Calculated properties

| crystal | symmetry | system | functional | remark | result | experiment |
|---|---|---|---|---|---|---|
| SrHfO3 | Imma | - | r²SCAN | - | pressure derivative of the highest mode frequency 5.8 cm-1/GPa; mode Grüneisen parameter γ of the highest optical phonon 1.18; minimum mode Grüneisen parameter for frequencies at or above 50 cm-1 0.03; B 167 GPa | - |
| P6_3mc MgTe(11-20) covered by Fdd2 Y3Ge5(010) | - | - | r²SCAN+rVV10 with HSE06 band edges | this method failed a lab check: a barrier's change between two metals on one substrate | n-SBH 1.41 eV; p-SBH 1.70 eV | - |
| rhombohedral Ba2AuAt | #166 | - | r²SCAN+rVV10 | - | optical reflectivity R at 450 nm 8 %; optical reflectivity R at 550 nm 27 %; optical reflectivity R at 633 nm 27 %; optical reflectivity R at 650 nm 27 % | - |
| monoclinic Sr2ZnAl | #11 | - | r²SCAN | - | principal EFG component Vzz at the Zn site -7.33 ×10²¹ V/m²; asymmetry parameter of the electric field gradient at Zn 0.13; magnitude of the Zn quadrupole coupling constant 21.6 MHz; highest ν_NQR(Zn) 6.46 MHz; principal EFG component Vzz at the Al site 1.99 ×10²¹ V/m²; asymmetry parameter of the electric field gradient at Al 0.74 | - |
| amorphous Si83O9H8 at 2.279 g/cm³ | - | - | r²SCAN+rVV10 | a learned potential made the glass | elastic modulus 106 GPa; average bond length 2.284 Å; ΔE_form -0.126 eV per atom; P 0.40 GPa | - |
| orthorhombic ordered Hg0.5Zn0.5Se | #31 | - | HSE06+SOC | - | ratio of electrical conductivity to relaxation time at 600 K without doping 0.0011 ×10¹⁸ per Ω m s; ratio of electrical conductivity to relaxation time at 900 K without doping 0.029 ×10¹⁸ per Ω m s | - |
| Pd(BF4)F | P4/n | - | r²SCAN+rVV10 | - | ρ_calc 4.15 g cm⁻³; energy relative to competing phases -4 meV/atom; energy of cohesion 4.51 eV per atom | - |
| zinc-blende CdS | F-43m | Cd vacancy | HSE06 | - | charge-state transition level (4+/2+) referenced to the VBM 0.25 eV; charge-state transition level (4+/2+) under the CBM 1.86 eV; charge-state transition level (2+/0) referenced to the VBM 0.87 eV; charge-state transition level (2+/0) under the CBM 1.24 eV; charge-state transition level (0/2−) referenced to the VBM 1.06 eV; charge-state transition level (0/2−) under the CBM 1.04 eV | - |
| orthorhombic Sr4MnN4 | #62 | - | r²SCAN | - | principal EFG component Vzz at the Mn site -6.98 ×10²¹ V/m²; asymmetry parameter of the electric field gradient at Mn 0.36; magnitude of the Mn quadrupole coupling constant 55.7 MHz; highest ν_NQR(Mn) 16.3 MHz | - |
| 3C-carborundum | #216 | (100) surface, top layer Si, then C, from the bulk band edges | HSE06 | - | CBM depth below vacuum 4.6 eV | SiC (3C, F-43m): surface electron affinity = 4 eV |
| herbertsmithite (Cu3Zn(OH)6Cl2) | - | - | r²SCAN and HSE06 | - | maximum polar-mode LO frequency ωLO 3541 cm⁻¹ | - |
| monoclinic CuFeAu2O6 | #15 | - | r²SCAN+U | - | E_f -0.6 eV per atom | - |
| hexagonal Gd2RhSi3 | #191 | - | r²SCAN | - | ρ_calc 7.10 g cm⁻³; energy relative to competing phases -22 meV/atom; energy of cohesion 5.54 eV per atom; total DOS at the Fermi energy 0.34 per eV per atom | - |
| Hf6Al2N | Fm-3m | - | r²SCAN | - | Hf RMS displacement per axis at 298 K 0.077 Å; Al RMS displacement per axis at 298 K 0.080 Å; N RMS displacement per axis at 298 K 0.077 Å | - |
| hexagonal FeTa4Se8 | #194 | - | r²SCAN | - | net magnetic moment μ 0.3 μB per atom | - |
| monoclinic Ca2LaRuO6 | #7 | evaluated at temperature T = 300 K | r²SCAN | - | phononic part of the thermal conductivity for heat flow along the crystallographic a axis 2.0 W/m·K; phonon thermal conductivity along b 2.2 W/m·K; c-axis phonon thermal conductivity kph 2.1 W/m·K | - |
| trigonal Cs3LiMn2Br9 | #164 | - | r²SCAN | - | Curie temp. 275 K; T_MFA 470 K; Curie–Weiss temperature 470 K | - |
| Y3Si | Pm-3m | - | HSE12 | - | DOS within ~0.4 eV of EF 0.999 states/eV per atom | - |
| hexagonal disodium ditelluride | #194 | - | r²SCAN+rVV10 | - | E_f -0.8 eV per atom | NaTe (phase not stated): formation enthalpy = -41.4 kcal/mol (298 K) |
| YAg4Zn | C2/m | - | r²SCAN | - | nearest-neighbour Zn–Zn distance 2.51 Å; nearest-neighbour Ag–Zn distance 2.60 Å; nearest-neighbour Y–Ag distance 2.98 Å | - |
| monoclinic LaSc3Se4O4 | #5 | - | HSE06 | doubtful | electron effective mass m* 0.36 m₀ | - |
| orthorhombic Ca3Cu6P5 | #59 | - | r²SCAN | - | DOS(EF) 0.30 per eV per atom | - |
| KHCl2 | C2/c | - | r²SCAN+D3(BJ)-ATM | - | E_f -1.4 eV per atom | - |
| monoclinic Ba2Bi2O5 | #14 | K-for-Ba substitution, under the most favorable growth conditions for the defect | r²SCAN with HSE06 band edges | - | defect formation energy at mid-gap -0.01 eV | - |
| Ba2AlTiTe5 | Cmc21 | - | r²SCAN+rVV10 | - | VBM offset between the two spin channels 0.40 eV; conduction band edge splitting ΔEc between spin channels 0.33 eV | - |
| monoclinic TlMgF5 | #15 | - | r²SCAN | - | hole effective mass mh* at 10° from [100] 5.7 m₀; m* of holes at 10° from the normal to (001) 15 m₀; hole eff. mass (b direction) 21 m₀ | - |
| trigonal HfMo2CrN4 | #156 | - | v2-sregTM | - | net magnetic moment μ 0.3 μB per atom | - |
| C12H8N4S2 | P21/c | (102) surface | r²SCAN+rVV10 | - | surface energy γ 0.1 J m⁻² | - |
| orthorhombic Ag6Zn6Bi | #71 | - | r²SCAN | - | principal EFG component Vzz at the Bi site 15.1 ×10²¹ V/m²; asymmetry parameter of the electric field gradient at Bi 0.27; magnitude of the Bi quadrupole coupling constant 154 MHz; highest ν_NQR(Bi) 25.6 MHz | - |
| orthorhombic Sn3Te2Se | #62 | - | strained cells' stresses (r²SCAN+rVV10) | - | AMSET input longitudinal modulus 48 GPa | - |
| tetragonal ordered Ta0.5Nb0.5SiSb | #99 | - | r²SCAN | - | mean Ta Bader volume 15.1 Å^3; mean Nb Bader volume 14.8 Å^3; mean Si Bader volume 16.4 Å^3; mean Sb Bader volume 23.4 Å^3 | - |
| Ni2PtCu | I4/mmm | - | r²SCAN | - | magnitude of the Cu quadrupole coupling constant 14.8 MHz; highest ν_NQR(Cu) 7.39 MHz | - |